C14H28CuN2O12S2 (P-1) was studied in r2SCAN+rVV10, where its elastic constant (C45) equals -0.6 GPa, its elastic constant (C46) equals -0.7 GPa and its elastic constant (C56) equals 0.9 GPa.
RbVOF₃ (Pbam, #55) was studied in r2SCAN+U, where its elastic constant (C11) equals 45.3 GPa, its elastic constant (C12) equals 23.2 GPa, its elastic constant (C13) equals 21.2 GPa, its elastic constant (C22) equals 40.4 GPa, its elastic constant (C23) equals 18.0 GPa and its elastic constant (C33) equals 141 GPa.
BaAgZnIn2 (Imm2) was studied in r2SCAN, where its elastic constant (C44) equals 23.7 GPa, its elastic constant (C55) equals 21.2 GPa and its elastic constant (C66) equals 13.9 GPa.
Within r2SCAN, Rb₃In(IO₃)₆ (P1̄, #2) is found to have an elastic constant (C44) of 18.6 GPa, an elastic constant (C55) of 20.8 GPa, an elastic constant (C66) of 19.4 GPa, an elastic constant (C14) of 0.3 GPa, an elastic constant (C15) of -2.9 GPa and an elastic constant (C16) of 2.9 GPa.
Within r2SCAN, BaSe2O5 (P21/c) is found to have an elastic constant (C11) of 82.9 GPa, an elastic constant (C12) of 23.2 GPa, an elastic constant (C13) of 23.4 GPa, an elastic constant (C22) of 61.3 GPa, an elastic constant (C23) of 18.3 GPa and an elastic constant (C33) of 78.4 GPa.
YPtAl (Pnma, #62) was studied in r2SCAN, where its elastic constant (C44) equals 66.5 GPa, its elastic constant (C55) equals 17.4 GPa and its elastic constant (C66) equals 34.9 GPa.
Within r2SCAN, CaAgAu₄ (F4̄3m, #216) is found to have an elastic constant (C11) of 137 GPa, an elastic constant (C12) of 94.6 GPa and an elastic constant (C44) of 38.0 GPa.
CrRuAs (P6̄2m, #189) was studied in r2SCAN, where its elastic constant (C11) equals 306 GPa, its elastic constant (C12) equals 123 GPa, its elastic constant (C13) equals 120 GPa, its elastic constant (C33) equals 249 GPa and its elastic constant (C44) equals 85.4 GPa.
Mg₂Ir₃PtGe₄ (P4̄m2, #115) was studied in r2SCAN, where its elastic constant (C11) equals 175 GPa, its elastic constant (C12) equals 140 GPa, its elastic constant (C13) equals 128 GPa, its elastic constant (C33) equals 269 GPa, its elastic constant (C44) equals 28.3 GPa and its elastic constant (C66) equals 65.9 GPa.
Within r2SCAN+rVV10, TlBi2Cl7 (P-1) is found to have an elastic constant (C45) of -3.0 GPa, an elastic constant (C46) of 1.9 GPa and an elastic constant (C56) of 0.1 GPa.
CaMg₃Ag (Cmmm, #65) was studied in r2SCAN, where its elastic constant (C44) equals 32.9 GPa, its elastic constant (C55) equals 39.4 GPa and its elastic constant (C66) equals 13.6 GPa.
YScMg6 (P-6m2) was studied in r2SCAN, where its elastic constant (C11) equals 71.4 GPa, its elastic constant (C12) equals 39.1 GPa, its elastic constant (C13) equals 20.0 GPa, its elastic constant (C33) equals 93.3 GPa and its elastic constant (C44) equals 21.0 GPa.
Within r2SCAN, BiO₂ (Pmc2₁, #26) is found to have an elastic constant (C44) of 7.8 GPa, an elastic constant (C55) of 25.1 GPa and an elastic constant (C66) of 19.6 GPa.
Sc₄GePSe₂ (P2/m, #10) was studied in r2SCAN, where its elastic constant (C44) equals 69.9 GPa, its elastic constant (C55) equals 69.7 GPa, its elastic constant (C66) equals 59.7 GPa, its elastic constant (C15) equals -15.6 GPa, its elastic constant (C25) equals 15.4 GPa and its elastic constant (C35) equals -0.1 GPa.
Within r2SCAN+U, Mg14ZnVO16 (Pmmm) is found to have an elastic constant (C44) of 144 GPa, an elastic constant (C55) of 144 GPa and an elastic constant (C66) of 144 GPa.
Within r2SCAN, ZnAu₂F₁₂ (C2/c, #15) is found to have an elastic constant (C44) of 12.6 GPa, an elastic constant (C55) of 15.7 GPa, an elastic constant (C66) of 22.6 GPa, an elastic constant (C15) of 3.7 GPa, an elastic constant (C25) of -1.4 GPa and an elastic constant (C35) of 1.5 GPa.
Fe₂Mo₂O₇(SeO₃)₂·H₂O (C2/c, #15) was studied in r2SCAN+U, where its elastic constant (C46) equals -4.0 GPa.
LaPd₂Ge (Pnma, #62) was studied in r2SCAN, where its elastic constant (C11) equals 138 GPa, its elastic constant (C12) equals 87.1 GPa, its elastic constant (C13) equals 87.2 GPa, its elastic constant (C22) equals 180 GPa, its elastic constant (C23) equals 84.0 GPa and its elastic constant (C33) equals 142 GPa.
SrLa₂B₁₈ (P4/mmm, #123) was studied in r2SCAN, where its elastic constant (C11) equals 475 GPa, its elastic constant (C12) equals 20.9 GPa, its elastic constant (C13) equals 19.8 GPa, its elastic constant (C33) equals 473 GPa, its elastic constant (C44) equals 93.3 GPa and its elastic constant (C66) equals 93.1 GPa.
PtSnS₄ (C2/m, #12) was studied in r2SCAN+rVV10, where its elastic constant (C46) equals -7.3 GPa.
SrZrNbIr2 (I-4m2) was studied in r2SCAN, where its elastic constant (C11) equals 195 GPa, its elastic constant (C12) equals 117 GPa, its elastic constant (C13) equals 96.9 GPa, its elastic constant (C33) equals 179 GPa, its elastic constant (C44) equals 39.5 GPa and its elastic constant (C66) equals 67.2 GPa.
Sc₂FePtC (P4/mmm, #123) was studied in r2SCAN, where its elastic constant (C11) equals 265 GPa, its elastic constant (C12) equals 69.3 GPa, its elastic constant (C13) equals 62.0 GPa, its elastic constant (C33) equals 345 GPa, its elastic constant (C44) equals 51.1 GPa and its elastic constant (C66) equals 57.0 GPa.
AgPdO2 (C2/m) was studied in r2SCAN, where its elastic constant (C46) equals -13.3 GPa.
Within r2SCAN+rVV10, CsC₆HO₄Cl₂·2H₂O (P2₁/c, #14) is found to have an elastic constant (C11) of 55.8 GPa, an elastic constant (C12) of 10.4 GPa, an elastic constant (C13) of 23.3 GPa, an elastic constant (C22) of 20.0 GPa, an elastic constant (C23) of 9.4 GPa and an elastic constant (C33) of 48.5 GPa.